Computed values

[DFT-PBEsol] Rh2Sn3Ge (space group Fmm2): volume of the conventional unit cell = 442.6 Å³, number of formula units Z = 4, volume per atom = 18.44 Å³
[DFT-PBEsol] HgCd4S3Se2 (space group R3m): volume of the conventional unit cell (hexagonal axes, 30 atoms) = 789.8 Å³
[DFT-r2SCAN] PuRuB4 (space group Cmmm) (remark: not the ground state): volume of the conventional unit cell = 246.5 Å³, number of atoms in the cell = 24, volume per atom = 10.27 Å³
[PET-OMat-S (machine-learned potential)] Sr4Rh2Au2CN (space group I4/mmm): volume of the conventional unit cell = 457.1 Å³, number of formula units Z = 2, volume per atom = 22.86 Å³
[SevenNet-l3i5 (machine-learned potential)] Pd3NiSi8 (space group Cmmm): volume of the conventional unit cell = 372.6 Å³, number of atoms in the cell = 24
[DFT-HSE06] PdNiF6 (space group R-3): volume of the conventional unit cell (hexagonal axes, 24 atoms) = 294.3 Å³
[r2SCAN+U] MgMn2MoO6 (space group Pna21): volume of the conventional unit cell (Z = 4) = 463.2 Å³, volume per atom = 11.58 Å³
[DFT-PBEsol] Ba2Ag3Ga (space group Pmm2): volume of the conventional unit cell (Z = 1) = 167.2 Å³
[DFT (LDA)] ZrIr2Si2 (space group I4/mmm): volume of the conventional unit cell (Z = 2) = 150.4 Å³
[r2SCAN+rVV10] Pd2Hg (space group Immm): volume of the conventional unit cell = 97.80 Å³, number of atoms in the cell = 6
[EAM (force field)] TiAg (space group Pmma): volume of the conventional unit cell = 70.95 Å³, number of formula units Z = 2, volume per atom = 17.74 Å³
[PBE0] chalcopyrite ZnGeSb2 (space group I-42d): volume of the conventional unit cell (Z = 4) = 456.9 Å³, volume per atom = 28.56 Å³
[DFT-PBEsol] BaRu2AsP (space group I4mm): volume of the conventional unit cell (10 atoms) = 199.5 Å³
[TM] Ge3Si2C3 (space group Fmm2) (remark: doubtful: the cell isn't fully relaxed): volume of the conventional unit cell = 422.4 Å³, number of atoms in the cell = 32
[DFT-HSE06] barium squarate (BaC4O4) (space group I4/mcm): volume of the conventional unit cell (Z = 4) = 509.4 Å³
[PW91] fluorite-type silica (space group Fm-3m): volume of the conventional unit cell (Z = 4) = 95.50 Å³
[DFT-PBEsol] RhCu3 (space group Pmm2): volume of the conventional unit cell = 48.17 Å³, number of formula units Z = 1, volume per atom = 12.04 Å³
[DFT-r2SCAN] MnCo4Te6 (space group R-3) (remark: not the ground state; doubtful): volume of the conventional unit cell (hexagonal axes, Z = 3) = 680.6 Å³
[DFT-PBEsol] Mg3ZnS2SeTe (space group Pm): volume of the conventional unit cell = 198.7 Å³, number of formula units Z = 1, volume per atom = 24.84 Å³
[DFT-PBEsol] Rb2MgZnAu2Te4 (space group C222): volume of the conventional unit cell = 650.0 Å³, number of formula units Z = 2
[DFT-r2SCAN] LaGaTiO5 (space group C2/c): volume of the conventional unit cell (Z = 4) = 408.3 Å³
[DFT-HSE06] MnAl2 (space group P4/mmm) (remark: doubtful): volume of the conventional unit cell (3 atoms) = 53.57 Å³
[MACE-MPA-0 (machine-learned potential)] Ta4AlSi (space group I422): volume of the conventional unit cell (12 atoms) = 202.1 Å³
[DFT-PBEsol] nickel disilicide (NiSi2) (space group Fm-3m): volume of the conventional unit cell (Z = 4) = 156.9 Å³, volume per atom = 13.07 Å³
[DFT-HSE06] RuRh4Ga5 (space group P4/mmm): volume of the conventional unit cell = 134.5 Å³, number of atoms in the cell = 10, volume per atom = 13.45 Å³
[HISS] Ir2YO6 (space group P-31m): volume of the conventional unit cell = 110.6 Å³, number of atoms in the cell = 9
[r2SCAN+D3(BJ)] TiNbTe (space group P4/nmm): volume of the conventional unit cell (6 atoms) = 125.7 Å³
[DFT (LDA)] simple cubic bismuth: volume of the conventional unit cell = 32.79 Å³, number of atoms in the cell = 1
[DFT-PBE] spinel manganese thiochromite (space group Fd-3m): volume of the conventional unit cell (Z = 8) = 1013 Å³
[PET-OMAD-S (machine-learned potential)] fluorite-type PtGa2 (space group Fm-3m): volume of the conventional unit cell (Z = 4) = 207.4 Å³
[DFT-r2SCAN] Rb2NaAs7 (space group P1): volume of the conventional unit cell (Z = 1) = 335.7 Å³, volume per atom = 33.57 Å³
[optB86b-vdW] B2AsP (space group Cm): volume of the conventional unit cell (Z = 4) = 204.2 Å³